{"formula": "Y3Sc2Al3O12", "sg": "Ia-3d", "xc": "r2SCAN", "energy above the hull (EAH) [meV per atom]": 0.0, "cohesion energy [eV per atom]": 6.97, "density ρ [g/cm^3]": 4.46}
{"formula": "MgCu6O8", "sg": "Fm-3m", "case": "neutral Mg interstitial, 30-atom cell", "xc": "r2SCAN", "N(E) within ~0.4 eV of EF [states/eV per atom]": 0.397}
{"formula": "KNa2ZnF6", "sg": "P21/c", "xc": "r2SCAN", "magnetisation μ0M [T]": 0.084, "electron spin polarisation at εF [%]": -100}
{"formula": "La4Ni2InB6", "sg": "Cmmm, No. 65", "xc": "r2SCAN", "calculated Eg [eV]": 0.0}
{"formula": "Cu3Fe4(PO4)6", "sg": "P-1, No. 2", "xc": "r2SCAN+U", "mean atomic volume [Å³/atom]": 11}
{"formula": "K4FeTe3", "sg": "Cmc21", "xc": "r2SCAN", "density ρ [g/cm^3]": 3.41, "ΔE vs. competing phases [meV per atom]": 86, "cohesion energy [eV per atom]": 2.77}
{"formula": "YScSi4CN6", "sg": "P6_3mc, No. 186", "xc": "r2SCAN shifted to the HSE06 gap", "photon energy hν at the 1 per micron onset of direct absorption [eV]": 3.54, "calculated absorption threshold measured from the band-gap energy [eV]": 0.15, "photon energy hν at the 10 per micron onset of direct absorption [eV]": 3.96, "absorption coefficient at 589 nm from direct transitions [per μm]": 0.00, "theoretical maximum power conversion efficiency of a 0.5 μm thick solar cell from direct absorption [%]": 1.1}
{"formula": "NaTlP2O6", "sg": "C2/c, No. 15", "xc": "r2SCAN", "me* (DOS) [m_e]": 1.0, "300 K effective density of conduction-band states NC [per cm³]": 2.5e+19, "energy separation to the next conduction band [eV]": 0.39, "mh* [m_e]": 2.8, "valence-band density-of-states effective mass [m_e]": 5.0, "effective DOS Nv (T = 300 K) [per cm³]": 2.8e+20}
{"formula": "orthorhombic BiSbSe3", "sg": "Pnma, No. 62", "case": "antisite Se on the Bi sublattice, in the growth environment that most promotes this defect", "xc": "r2SCAN+rVV10 with HSE06 band edges", "formation energy in the +1 charge state with the Fermi level at the valence band maximum [eV]": 0.18, "formation energy in the 0 charge state with the Fermi level at the valence band maximum [eV]": 1.00, "formation energy in the -1 charge state with the Fermi level at the valence band maximum [eV]": 1.26}
{"formula": "lithium yttrium polyphosphate", "sg": "C2/c, No. 15", "xc": "r2SCAN", "largest phonon frequency in the Brillouin zone [cm⁻¹]": 1346, "maximum ωLO(Γ) [cm⁻¹]": 1337, "mean phonon frequency [cm⁻¹]": 532, "ΘD from the first moment of the phonon DOS [K]": 1020, "largest phonon band gap [cm⁻¹]": 107, "E_ZPE [meV per atom]": 98.9}
{"formula": "Ba3Sr4IClF12", "sg": "P-6, No. 174", "xc": "r2SCAN", "mean atomic volume [Å³/atom]": 18}
{"formula": "dilithium naphthalenedicarboxylate", "sg": "P2_1/c, No. 14", "case": "C vacancy, Wyckoff position 4e at (0.45, 0.23, 0.12), chemical potentials fixed by the host's decomposition products", "xc": "r2SCAN+rVV10 with HSE06 band edges", "formation energy with the Fermi level at midgap [eV]": 0.62}